| Compound | Symmetry | Functional | Mean ε2 of the transitions between bands from 800 to 2500 nm | Mean absorption of a small sphere in water from 700 to 1350 nm [μm² per μm³] | Mean absorption of a small sphere in water from 400 to 700 nm [μm² per μm³] |
|---|---|---|---|---|---|
| LiPtAl2 | Fm-3m | DFT-r2SCAN | 11.7 | 2.3 | 28.7 |